According to HSE06 + SOC, the junction between AlAs₀.₉₃₇₅P₀.₀₆₂₅ and In₀.₁₈₇₅Ga₀.₈₁₂₅As, strained to GaAs (001) has a conduction band offset ΔE_c (positive if lower in AlAs₀.₉₃₇₅P₀.₀₆₂₅) of -0.264 eV, a valence band offset ΔE_v (positive if lower in In₀.₁₈₇₅Ga₀.₈₁₂₅As) of -0.688 eV, a theoretical bandgap of AlAs₀.₉₃₇₅P₀.₀₆₂₅ of 1.99 eV and a theoretical bandgap of In₀.₁₈₇₅Ga₀.₈₁₂₅As of 1.03 eV.

At the HSE06 + SOC level, the junction between MgS₀.₈₁₂₅Te₀.₁₈₇₅ and Cd₀.₂₅Mg₀.₇₅S, strained to Hg₀.₁₈₇₅Zn₀.₈₁₂₅Se (001) shows a conduction band offset ΔE_c (positive if lower in MgS₀.₈₁₂₅Te₀.₁₈₇₅) of -0.480 eV, a valence band offset ΔE_v (positive if lower in Cd₀.₂₅Mg₀.₇₅S) of 0.963 eV, a theoretical bandgap of MgS₀.₈₁₂₅Te₀.₁₈₇₅ of 3.195 eV and a theoretical bandgap of Cd₀.₂₅Mg₀.₇₅S of 3.678 eV.